formula & space group & system & functional & remark & result \\
\hline
samarium manganese rhodium oxide Sm$_{2}$MnRhO$_{6}$ & P2$_{1}$/c & - & hybrid DFT (HSE06) & 4f levels left out & computed direct band gap 2.13 eV \\
Br$_{2}$Cl$_{2}$Cs$_{2}$Pd & Cmmm & - & r2SCAN+rVV10 shifted to the HSE06 gap & - & E$_{onset}$ (direct absorption, α = 1/μm) 3.89 eV; computed absorption edge offset above E$_{g}$ 0.98 eV; E$_{onset}$ (direct absorption, α = 10/μm) 4.27 eV; direct absorption coefficient at 589 nm 0.00 per μm; maximum theoretical PV efficiency for a 0.5-micrometer-thick absorber (direct absorption only) 0.6 % \\
intermetallic CeAuPb & P6$_{3}$/mmc & - & DFT (r2SCAN) & - & density of states at the Fermi energy including spin-orbit interaction 0.28 per eV per atom \\
Mg$_{2}$STe & P3m1 & - & r2SCAN+rVV10 and r2SCAN & - & Frohlich constant for electrons 0.779; electron-polaron binding energy E$_{b}$ 33 meV; polaron effective mass m*$_{p}$ (electron) 0.31 m₀; Frohlich coupling strength for holes 1.59; polaron binding energy for holes 69 meV; hole effective mass including the polaron correction 1.6 m₀ \\
Ag2ZnF6 & P21/c & - & r2SCAN shifted to the HSE06 gap & - & E$_{onset}$ (direct absorption, α = 1/μm) 2.84 eV; computed absorption edge offset above E$_{g}$ 0.01 eV; E$_{onset}$ (direct absorption, α = 10/μm) 2.87 eV; direct absorption coefficient at 589 nm 0.00 per μm; maximum theoretical PV efficiency for a 0.5-micrometer-thick absorber (direct absorption only) 6.5 % \\
half-Heusler MnIrSb & F-43m & (100) surface, ending in half a plane of Ir over MnSb & DFT (r2SCAN) & - & average surface stress (f$_{xx}$ + f$_{yy}$)/2 (positive in tension) 0.8 N/m \\
BrNiO & P4/nmm & - & r2SCAN+U+rVV10 & - & CIE 1976 lightness 86; a* (CIELAB colour) 0.00; CIELAB b* (+ yellow, − blue) 2; CIELAB chroma C* 2 \\
Cs2CdTiO4 & Pca21 & - & r2SCAN+U & - & density 5.00 g/cm³; formation energy with respect to competing phases 22 meV/atom \\
cubic ScRh$_{3}$ (110)/orthorhombic Sn$_{2}$S$_{3}$ (101) contact & - & - & r2SCAN+rVV10 with HSE06 band edges & this method failed a lab check: a barrier's change between two metals on one substrate & electron barrier height 0.54 eV; hole barrier height 0.68 eV \\
TbPO4 & I41/amd & S on O's site, in the growth that favours it most & r2SCAN with HSE06 band edges & further charges may be stable & defect formation energy at the valence band maximum (q = -2) 14.34 eV \\
PuNd3Pr2N6 & C2/m & - & DFT (r2SCAN) & - & magnitude of the Pu spin magnetic moment with spin-orbit coupling, excluding 4f moments 3.87 Bohr magnetons; net non-4f spin moment including spin–orbit interaction 4.36 μB per formula unit \\
intermetallic MgPd$_{4}$Sn$_{2}$ & R$\bar{3}$m & - & DFT (r2SCAN) & - & CIE 1976 lightness 79; a* (CIELAB colour) 7; CIELAB b* (+ yellow, − blue) 25; CIELAB chroma C* 26 \\
thallium vanadium bromide Tl$_{2}$VBr$_{5}$ & Cmcm & - & r2SCAN+U+rVV10 & - & splitting between the top valence band and the next same-spin band 0.00 eV \\
FrNa2NbO4 & I-42m & - & hybrid DFT (HSE06) & - & computed bandgap energy 5.01 eV \\
ZnAl & P4/mmm & (110) surface, 11.9 Å film & DFT-LDA & - & work function Φ 4.65 eV \\
francium rubidium plutonium chloride Fr$_{2}$RbPuCl$_{6}$ & Fm$\bar{3}$m & - & r2SCAN+U & - & nearest-neighbour bond length d(Pu–Cl) 2.71 Å; nearest-neighbour bond length d(Rb–Cl) 3.10 Å; nearest-neighbour bond length d(Fr–Cl) 4.12 Å \\